Computed values

Ca<sub>3</sub>Ag<sub>2</sub>Ge in P-3m1, no. 164 / r2SCAN meta-GGA / bulk modulus 45 GPa
Th<sub>2</sub>CuAu<sub>3</sub> in P6/mmm, no. 191 / DFT (PBEsol) / bulk modulus 120 GPa
TaWRu4Rh2 in P4/mmm / DFT (PBEsol) / bulk modulus 315 GPa
AlInGa2PSb3 in Pm, #6 / MACE-MPA-0 (machine-learned potential) / bulk modulus 49 GPa
Pu2C3-type thorium sesquicarbide / r2SCAN meta-GGA / bulk modulus 151 GPa
Sc<sub>3</sub>AsPO in P2<sub>1</sub>/m, no. 11 / r2SCAN meta-GGA / bulk modulus 85 GPa
B<sub>7</sub>P<sub>2</sub>As<sub>3</sub>Sb<sub>2</sub> in R3m, no. 160 / DFT (PBEsol) / bulk modulus 133 GPa
Ca<sub>2</sub>TiPt<sub>7</sub>P<sub>3</sub> in I-4m2, no. 119 / r2SCAN meta-GGA / bulk modulus 166 GPa